1. stannite Cu2CdSiTe4 [I-42m]: PBEsol+D3(BJ) unit cell volume 431.8 Å³, number of formula units Z 2, volume per atom 26.99 Å³
2. intermetallic NiHf<sub>2</sub> [Fm-3m]: r2SCAN meta-GGA cell volume V 236.9 Å³, number of atoms in the cell 12
3. Ca<sub>3</sub>GeS<sub>4</sub> [Pmm2]: rev-vdW-DF2 unit-cell volume (Z = 1) 178.9 Å³
4. AlTi<sub>2</sub>N<sub>3</sub> (aluminum titanium nitride) [P6<sub>3</sub>mc]: r2SCAN meta-GGA volume of the conventional unit cell (Z = 4) 237.1 Å³
5. Au<sub>2</sub>SnSb (gold tin antimonide) [R-3m]: MACE-MPA-0 (machine-learned potential) unit cell volume (hexagonal axes) 287.7 Å³, number of formula units Z 3, volume per atom 23.98 Å³
6. SrCaHfBiO<sub>6</sub> [Cm]: r2SCAN meta-GGA unit cell volume (20 atoms) 284.6 Å³
7. Y<sub>2</sub>NiSi (yttrium nickel silicide) [Amm2]: GGA-PBEsol unit-cell volume 165.0 Å³, number of formula units Z 2
8. HfZrZn12In2 [I4/mmm]: r2SCAN meta-GGA volume of the conventional unit cell (32 atoms) 531.1 Å³
9. Mg<sub>3</sub>S<sub>2</sub>Te [P-3m1]: r2SCAN meta-GGA conventional cell volume 243.4 Å³, number of formula units Z 2
10. intermetallic MnFePtNi<sub>5</sub> [P4/mmm]: GGA-PBEsol cell volume V (Z = 1) 91.37 Å³
11. intermetallic ZnZr<sub>4</sub>In<sub>5</sub> [P4/mmm]: r2SCAN meta-GGA volume of the unit cell (Z = 1) 214.9 Å³, volume per atom 21.49 Å³
12. MgPb<sub>2</sub>S<sub>2</sub>Se [Immm]: mBEEF unit cell volume 294.2 Å³, number of formula units Z 2